Q: What does r2SCAN give for GeMg₄O₅ in I4/mmm (pressure: 10 GPa) (remark: doubtful)?
A: The reflectance at 589 nm is 14.65 % and the extinction coefficient at 589 nm is 0.515.

Task: estimate the PBEsol result for Cu₂HgSnS₄ in I-42m (pressure: 8 GPa).
Answer: reflectance at 589 nm 29.28 %, refractive index at 589 nm 3.001, extinction coefficient at 589 nm 0.983, refractive index at 193 nm 2.203 and extinction coefficient at 193 nm 1.905